Calculated properties

Calculations on BeZn₂SeTe₂ (P6₃mc) with PBE0 yield a cell volume V of 297.0 Å³, a number of atoms in the cell of 12 and a volume per atom of 24.75 Å³.
With r2SCAN0, we obtain for CrAs2 (P63/mmc) a unit-cell volume (6 atoms) of 98.29 Å³.
With DFT-PBEsol, we obtain for Cs2TeCl4Br2 (I4/mmm) a volume of the unit cell of 593.8 Å³, a number of atoms in the cell of 18 and a volume per atom of 32.99 Å³.
With r2SCAN+rVV10, we obtain for In₂GaPS₂ (P3m1) a volume of the unit cell of 145.5 Å³ and a number of formula units Z of 1.
Calculations on Mg₃La₄Ge (P4/mmm) with DFT (r2SCAN) yield a unit cell volume of 241.5 Å³, a number of formula units Z of 1 and a volume per atom of 30.19 Å³.
Calculations on VOCl (Pmmn) with r2SCAN0 yield a unit cell volume of 102.0 Å³ and a number of formula units Z of 2.
With PBE+D3(BJ), we obtain for ScB₃N₄ (Pmm2) a unit cell volume of 80.02 Å³ and a number of formula units Z of 1.
Calculations on Pb₆Sn₄SeS₃Te₆ (C2) with DFT (LDA) yield a unit cell volume of 1150 Å³ and a number of atoms in the cell of 40.
Calculations on SiO₂ (Pbca) with DFT (r2SCAN) yield a cell volume (24 atoms) of 192.7 Å³.
With PET-OMat-S (machine-learned potential), we obtain for HfTi2MoN4 (P2/m) a unit cell volume (Z = 2) of 164.5 Å³.
With GFN1-xTB (tight binding), we obtain for In₅YN₆ (P31m) a unit cell volume (12 atoms) of 171.7 Å³ and a volume per atom of 14.31 Å³.
Calculations on LuMn4Al8 (I4/mmm) with PET-MAD-S 1.6 (machine-learned potential) yield a unit cell volume (Z = 2) of 366.1 Å³ and a volume per atom of 14.08 Å³.
With r2SCAN+U, we obtain for Ga3MoO6 (P21/m) a unit cell volume (20 atoms) of 224.6 Å³.
With SevenNet-l3i5 (machine-learned potential), we obtain for ZrMoN2 (P-6m2) a unit cell volume (Z = 1) of 44.71 Å³.
Calculations on NiO(OH)₂ (P2₁2₁2₁) with r2SCAN+U yield a unit cell volume of 197.0 Å³ and a number of atoms in the cell of 24.
Calculations on Y₃InN₄ (P2/m) with DFT (r2SCAN) yield a unit cell volume (Z = 2) of 237.8 Å³ and a volume per atom of 14.86 Å³.
With DFT (r2SCAN), we obtain for 3R-CuRhO₂ a cell volume (hexagonal axes) of 140.4 Å³ and a number of atoms in the cell of 12.
Calculations on Lu₄HfMo₃O₁₄ (R3̄) with r2SCAN+U yield a cell volume (hexagonal axes) of 804.5 Å³, a number of atoms in the cell of 66 and a volume per atom of 12.19 Å³.
With r2SCAN+rVV10, we obtain for Cs₂KSb (Fm3̄m) a cell volume V (16 atoms) of 730.2 Å³.
With DFT (LDA), we obtain for Zr5CN4 (R-3m) a unit cell volume (hexagonal axes, 30 atoms) of 352.8 Å³.
With PET-OMAD-S+D3(BJ) (machine-learned potential), we obtain for Li₂HfI₆ (P3̄1m) a cell volume V (Z = 1) of 268.4 Å³ and a volume per atom of 29.82 Å³.
Calculations on Hf₂S (P3̄m1) with N12 yield a unit cell volume (3 atoms) of 55.40 Å³.
Calculations on W2MoS3Se3 (Cm) with PET-OMat-S+D3(BJ) (machine-learned potential) yield a cell volume (Z = 2) of 337.9 Å³.
With DFT-PBEsol, we obtain for Mn₃CoB₂ (Fmm2) a volume of the conventional unit cell (Z = 4) of 204.4 Å³.